DFT results

2H-CuScO2
functional: r²SCAN
unit cell volume (Z = 2): 101.7 Å³
volume per atom: 12.71 Å³

RuRhFe2P4 (space group Pm)
functional: r²SCAN
unit cell volume (Z = 1): 99.52 Å³

chalcopyrite AgGaTe2
functional: r²SCAN
volume of the unit cell: 491.0 Å³
number of formula units Z: 4
volume per atom: 30.69 Å³

Mo3WO12 (space group P1)
functional: PET-OMat-S (machine-learned potential)
cell volume (16 atoms): 224.0 Å³

BaNi3Ag2 (space group P6/mmm, no. 191)
functional: GGA-PBEsol
volume of the unit cell (Z = 1): 103.3 Å³
volume per atom: 17.21 Å³

TiBeC (space group P-6m2)
functional: r²SCAN
unit cell volume (Z = 1): 25.86 Å³

Sc4CdAg (space group Cmmm)
functional: GGA-PBEsol
unit cell volume: 258.9 Å³
number of atoms in the cell: 12

TaNb3 (space group Fm-3m, no. 225)
functional: GGA-PBE
volume of the unit cell: 289.8 Å³
number of formula units Z: 4
volume per atom: 18.12 Å³

rock-salt LaAs (space group Fm-3m)
functional: MACE-MPA-0 (machine-learned potential)
unit cell volume: 238.7 Å³
number of atoms in the cell: 8
volume per atom: 29.84 Å³

MgZnO2 (space group P3m1, no. 156)
functional: GGA-PBEsol
volume of the conventional unit cell: 47.30 Å³
number of formula units Z: 1

BaYCuCoO5 (space group P4/mmm)
functional: r²SCAN+rVV10
unit cell volume (Z = 2): 221.2 Å³

IrRh7 (space group Fm-3m, no. 225)
functional: mBEEF
conventional cell volume (32 atoms): 431.2 Å³

BaHfTe3 (space group Pnma)
functional: r²SCAN+rVV10
unit cell volume (Z = 4): 666.6 Å³
volume per atom: 33.33 Å³

NaLaSe2 (space group P-3m1, no. 164)
functional: PET-OMAD-S (machine-learned potential)
volume of the conventional unit cell: 113.9 Å³
number of formula units Z: 1

Sr2MgAu4Al3 (space group P-4m2)
functional: r²SCAN
cell volume V (10 atoms): 218.7 Å³
volume per atom: 21.87 Å³

NbMn2Co4Sn4 (space group P4/mmm, no. 123)
functional: r²SCAN
cell volume V (Z = 1): 205.7 Å³
volume per atom: 18.70 Å³